Simulation summary

optB88-vdW run on SrFe2As2 in No. 139 (remark: in its own antiferromagnetic order) finished: total magnetic moment = 0.00 μB/formula unit
SCAN run on CsSi in I41/acd finished: total magnetic moment = 0.00 μB/formula unit
r²SCAN run on MnFe14Ga in Pm-3m finished: total magnetic moment = 40.03 μB/formula unit
HSE06+D3 run on HfS2Cl2 in P-1 finished: total magnetic moment = 0.00 μB/formula unit
r²SCAN run on CoCrO4 in No. 109 finished: total magnetic moment = 1.00 μB/formula unit
r2SCAN+rVV10 run on Pr3Tb3Al2Br6 in No. 69 (remark: 4f moments left out) finished: total magnetic moment = 0.00 μB/formula unit
r²SCAN run on La5Zn3 in No. 123 finished: total magnetic moment = 1.45 μB/formula unit
GGA-PBE run on MnPS3 in No. 12 finished: total magnetic moment = 0.00 μB/formula unit
r2SCAN+rVV10 run on Mg3AsBr3 in Pm-3m finished: total magnetic moment = 0.00 μB/formula unit
r²SCAN run on BaCoS2 in No. 59 finished: total magnetic moment = 0.00 μB/formula unit
r²SCAN run on BiCu3Se4 in I-42m finished: total magnetic moment = 0.00 μB/formula unit
r²SCAN run on Sr8Ca7CuO16 in No. 1 (remark: the magnetic order is undecided) finished: total magnetic moment = 1.00 μB/formula unit
r²SCAN run on Sr3WO6 in P21/c finished: total magnetic moment = 0.00 μB/formula unit
r²SCAN run on ScTiN2 in No. 227 finished: total magnetic moment = 0.00 μB/formula unit
rev-vdW-DF2 run on ZrSnSe4 in No. 164 finished: total magnetic moment = 0.00 μB/formula unit
r2SCAN+rVV10 run on LaPrS3 in No. 62 (remark: 4f moments left out) finished: total magnetic moment = 0.00 μB/formula unit
r²SCAN run on SmRu2B2 in Fddd (remark: 4f moments left out) finished: total magnetic moment = 0.00 μB/formula unit
r²SCAN run on ZrVN2 in No. 123 (remark: doubtful; another spin order may be lower) finished: total magnetic moment = 2.03 μB/formula unit
r²SCAN run on Re3PdSi4 in R3 finished: total magnetic moment = 0.00 μB/formula unit
r²SCAN run on SrLaAgBr6 in No. 174 finished: total magnetic moment = 0.00 μB/formula unit
LDA run on Mn2AgAl3 in No. 123 (remark: other calculations of this phase find no net moment) finished: total magnetic moment = 4.82 μB/formula unit
r2SCAN+U+rVV10 run on InCrSnCl6 in No. 149 finished: total magnetic moment = 0.00 μB/formula unit
r²SCAN run on Mn7Ni4Al5 in No. 215 finished: total magnetic moment = 2.73 μB/formula unit
r²SCAN run on Nb3Fe2Pd in No. 123 (remark: doubtful: the cells may be in different spin or electronic states, so their differences needn't come from the stated change; another spin order may be lower) finished: total magnetic moment = 2.73 μB/formula unit
r²SCAN run on RuSb4 in No. 12 finished: total magnetic moment = 0.00 μB/formula unit
r²SCAN run on NaAcO2 in No. 141 finished: total magnetic moment = 0.00 μB/formula unit
GGA-PBEsol run on Ni5Si in No. 12 finished: total magnetic moment = 0.17 μB/formula unit
r²SCAN run on MgTi2B2O2 in No. 166 finished: total magnetic moment = 0.00 μB/formula unit
r²SCAN run on ZnGaPS in R3m finished: total magnetic moment = 0.00 μB/formula unit
GGA-PBE run on HgFeAl4Se8 in F-43m (remark: another spin order may be lower) finished: total magnetic moment = 4.00 μB/formula unit
r2SCAN+rVV10 run on MoOCl3 in No. 113 finished: total magnetic moment = 0.00 μB/formula unit
r²SCAN run on ZnInNS in No. 29 finished: total magnetic moment = 0.00 μB/formula unit